First-principles data

tetragonal LiTlS$_{2}$ (P$\bar{4}$m2, #115); PBEsol; formation energy per atom -0.64 eV/atom
Sr2ZnSbN (P21/m); r2SCAN+rVV10; formation energy per atom -0.94 eV/atom
monoclinic K$_{2}$BaSnSeS$_{3}$ (Cc, #9); r2SCAN; formation energy per atom -1.43 eV/atom
AlTiN2 (P4/mmm); r2SCAN; formation energy per atom -1.52 eV/atom
SrCuSi2 (Cmcm); LDA (remark: doubtful: it includes the strain energy of another functional's geometry); formation energy per atom -0.44 eV/atom
Mg2Ti3O8 (P4332); HSEsol; formation energy per atom -3.17 eV/atom
tetragonal Dy$_{5}$AuTl$_{4}$ (P4/mmm, #123); PBEsol; formation energy per atom -0.52 eV/atom
rhombohedral Li$_{2}$Cu$_{3}$Zn (R$\bar{3}$m, #166); r2SCAN; formation energy per atom -0.11 eV/atom
hexagonal Ti$_{3}$Ni$_{2}$Zn$_{3}$ (P$\bar{6}$2m, #189); r2SCAN; formation energy per atom -0.31 eV/atom
hexagonal Mn$_{5}$FeGe$_{3}$ (P6$_{3}$/mcm, #193); r2SCAN; formation energy per atom -0.10 eV/atom
monoclinic C$_{11}$H$_{14}$O$_{2}$S (P2$_{1}$, #4); r2SCAN+rVV10; formation energy per atom -0.17 eV/atom
orthorhombic ytterbium(II) bromide (Pbca, #61); r2SCAN+rVV10; formation energy per atom -2.17 eV/atom